Compound & Space group & Theory & Remark & Result \\
\hline
Ag2BiSbTe4 & P2/m & r2SCAN+rVV10 & - & resistivity times mean free path along worst axis 96.9 ×10⁻¹⁶ Ω m² \\
Ti2CoGa intermetallic & F-43m, no. 216 & DFT-LDA & - & lowest optical phonon at the zone centre (negative if imaginary) 170.3 cm⁻¹ \\
amorphous Ta88La12 oxide & - & r2SCAN+rVV10 & a learned potential made the glass; this method failed its lab check; its conductivities tend to be low & Allen-Feldman thermal conductivity (600 K) 0.761 W/(m K) \\
Fe2ScSbS5 & P21/m, no. 11 & r2SCAN+rVV10 & - & volume 21.4 Å³ per atom \\
Hg3Nb2(SO4)F10 & Fdd2, no. 43 & r2SCAN+rVV10 & - & electrons per atom (filled shells, O 2p) 4.9; band centre from the valence band top (filled shells, O 2p) -4.19 eV; electrons per atom (filled shells, F 2p) 5.5; band centre from the valence band top (filled shells, F 2p) -4.36 eV \\
SrP2 (strontium phosphide) & P21/c, no. 14 & r2SCAN with spin–orbit coupling & The undoped crystal's own electrons and holes change the coefficient by 10 μV/K or more up to 10¹⁸ per cm³ at 900 K, and the second set's often at heavier doping and lower temperature too. Those values hang on the gap, and on giving electrons and holes the same relaxation time. r2SCAN usually makes a gap too narrow. HSE06 gives these bands a gap of 1.44 eV & undoped Seebeck coefficient (600 K) -193 μV/K; undoped Seebeck coefficient (900 K) -131 μV/K \\
Ni2O3 & Fddd & r2SCAN+U & - & shear modulus 82 GPa; Young's modulus 209 GPa \\
Zn4N2BrI & R-3m & PET-MAD-S 1.6 (machine-learned potential) & - & formation energy -0.07 eV per atom \\
Ba2Pt4Zn3Sn & P-4m2 & r²SCAN & - & absorption of a small sphere in water (400 to 700 nm) 24 μm²/μm³; absorption of a small sphere in water (700 to 1350 nm) 5.2 μm²/μm³ \\
K2PBr5 & C2 & HSEsol & - & computed smallest direct gap 2.895 eV \\
CuCr4SnSe8 (copper chromium tin selenide) & F-43m, no. 216 & r²SCAN & - & mean Bader basin volume (Cu) 16.4 Å³; mean Bader basin volume (Cr) 10.9 Å³; mean Bader basin volume (Sn) 23.7 Å³; mean Bader basin volume (Se) 27.8 Å³ \\
Rb2MnSiTe4 & I-42m & r2SCAN+rVV10 & - & electron mass (in the ab plane) 0.47 m_e; electron mass (along c) 0.51 m_e \\